DFT results

crystal & symmetry & case & theory & remark & result & experiment \\
\hline
SnRhNb half-Heusler & - & uniaxially strained by -0.75% along [111] & PBEsol & - & energy relative to the unstrained cell 0.680 meV/atom; uniaxial stress, positive in tension -1.446 GPa & - \\
GaAg2BO4 & No. 82 & substitutional Be impurity at the B site & r2SCAN with HSE06 band edges & further charges may be stable & transition level above valence band (0/-1) 1.21 eV; transition level below conduction band (0/-1) 0.87 eV & - \\
C22H10Br2F4 & No. 2 & - & r2SCAN+rVV10 & - & elastic constant (C11) 17.8 GPa; elastic constant (C12) 3.8 GPa; elastic constant (C13) 5.4 GPa; elastic constant (C22) 27.8 GPa; elastic constant (C23) 7.5 GPa; elastic constant (C33) 33.1 GPa & - \\
Sc4Po3Te & No. 221 & - & r2SCAN & - & volume 27.3 Å³ per atom & - \\
Co3LaB2 & No. 191 & - & r2SCAN & - & net moment 0.00 μB per atom & - \\
CdMg4Se5 & No. 156 & - & Boltzmann equation in r2SCAN & - & ratio of the best direction's lattice thermal conductivity to the worst's at 300 K by the Boltzmann equation in r2SCAN 2.62; lattice thermal conductivity in its worst direction at 300 K by the Boltzmann equation in r2SCAN 4.17 W/(m K); mean width of the phonons, as a share of their frequency, at 300 K by the Boltzmann equation in r2SCAN 1.08 %; mean lattice thermal conductivity in r2SCAN at 300 K 8.7 W/(m K) & - \\
CuMnLaGe2 & No. 119 & (001) surface plane, half a layer of La termination above Ge & r2SCAN & - & outer atoms move out from slab middle (La) -0.36 Å & - \\
La4Si3 & No. 220 & neutral N interstitial defect, 28-site supercell, μ_La at the La-rich limit & HSE06 & doubtful: it includes the strain energy of another functional's geometry & defect formation energy -0.77 eV & - \\
spinel MgLu2S4 & - & 600 K & r2SCAN & - & median free path (heat carriers) 63 nm; median speed (heat carriers) 2.2 km/s; median lifetime (heat carriers) 27 ps & - \\
Zn2SiF8 & C2/m & at 300 K & r2SCAN & - & lattice thermal conductivity (a) 3.0 W/(m K); lattice thermal conductivity (b) 5.2 W/(m K); lattice thermal conductivity (c) 3.8 W/(m K) & - \\
Al3GaNi4 & No. 146 & - & r2SCAN & - & absorption of a small sphere in water (400 to 700 nm) 13 μm²/μm³; absorption of a small sphere in water (700 to 1350 nm) 5.1 μm²/μm³ & - \\
PdAg2F8 & No. 14 & - & r2SCAN & - & volume 12.7 Å³ per atom & - \\
Mn3O2F4 & No. 2 & - & HSE06 & - & sizes of the largest moments within atomic spheres (Mn) 4.11 μB & - \\
BiY4As2 & No. 63 & - & r2SCAN+rVV10 & - & volume 27.5 Å³ per atom & - \\
Hg3ZnMg2Se3Te3 & No. 8 & - & PET-MAD-S 1.6 (machine-learned potential) & - & lowest optical phonon at the zone centre (negative if imaginary) 26.95 cm⁻¹ & - \\
Sr2ZnS3 & Pnma & N on S's site, site 4c at 0.01 0.25 0.4 & r2SCAN with HSE06 band edges & - & zero phonon line (electron capture at charge 0) 2.06 eV; relaxation energy (electron capture at charge 0) 0.76 eV; mean phonon energy (electron capture at charge 0) 25 meV; lower bound on the Huang Rhys factor (electron capture at charge 0) 30.0; classical barrier to nonradiative capture (electron capture at charge 0) 0.56 eV; emission peak if radiative (electron capture at charge 0) 1.30 eV & - \\
In2ZnMgCa4 & No. 166 & - & r2SCAN & - & plasma frequency 4.17 eV; rms Fermi velocity 6.65 ×10⁵ m/s; resistivity times mean free path 19.4 ×10⁻¹⁶ Ω m²; lowest plasma frequency 4.16 eV; highest plasma frequency 4.18 eV; resistivity times mean free path along best axis 19.0 ×10⁻¹⁶ Ω m² & - \\
V2PtC & P63/mmc & - & r2SCAN & - & plasma frequency 5.00 eV; rms Fermi velocity 4.51 ×10⁵ m/s; resistivity times mean free path 9.26 ×10⁻¹⁶ Ω m²; lowest plasma frequency 3.37 eV; highest plasma frequency 5.65 eV; resistivity times mean free path along best axis 7.28 ×10⁻¹⁶ Ω m² & - \\
InCu4Mn & No. 216 & uniaxially strained by +3% along [110] & r2SCAN & - & lowest optical phonon at the zone centre (negative if imaginary) 81.68 cm⁻¹ & - \\
HfRbCsCl6 & No. 216 & - & AM05 & doubtful: it includes the strain energy of another functional's geometry & energy of mixing from Rb2HfCl6 and Cs2HfCl6 in the R-3 structure 1.416 meV/atom & - \\
MoNiPt2 & Pmmn & - & r2SCAN & - & field gradient Vzz (Mo) -1.49 ×10²¹ V/m²; quadrupole coupling size (Mo) 0.794 MHz; highest NQR line (Mo) 0.229 MHz; field gradient Vzz (Ni) 1.24 ×10²¹ V/m²; field gradient's asymmetry (Ni) 0.65 & - \\
HfCuKS3 & No. 63 & - & r2SCAN & - & bulk modulus 45 GPa & - \\
Cs2CN2 & No. 12 & - & PBEsol & - & static permittivity 9.7 & - \\
AlGa3P2N2 & No. 38 & - & TASK & - & mean electron mass 0.17 electron masses & - \\
Sn3AuSb2 & No. 71 & - & r2SCAN+rVV10 & - & volume 25.7 Å³ per atom & - \\
ferric phosphate (FePO4) & No. 181 & - & r2SCAN+U shifted to the HSE06 gap & - & refractive index at long wavelengths 1.64; electronic permittivity 2.70; refractive index at 589 nm 1.69; birefringence at long wavelengths 0.014; birefringence at 589 nm 0.016; Abbe number 19 & FePO4 (phase not stated): refractive index 1.75 (at 589 nm, middle principal value) \\
RbInF4·2H2O & No. 15 & - & r2SCAN & - & bulk modulus 24 GPa & - \\
MoSrF6 & No. 12 & - & r2SCAN+U & - & nearest neighbours (Mo–F) 1.94 Å; nearest neighbours (Sr–F) 2.38 Å & - \\
BaGe2P2 & P42mc & temperature: 300, bands: hse06, carriers: holes, doping: 19 & r2SCAN's bands fitted to HSE06's (with spin-orbit coupling) & - & band gap of the bands used, in HSE06 with spin-orbit coupling 1.24 eV & - \\
Ce3InC & Pm-3m & - & r2SCAN & - & log moment slope with log volume 1.18 & - \\
ScTb3Na4S8 & No. 166 & - & r2SCAN & - & energy above hull 11 meV/atom; density 4.07 g/cm³ & - \\
MoHfC2 & No. 166 & (10-14) surface plane & r2SCAN & - & work function 3.63 eV & - \\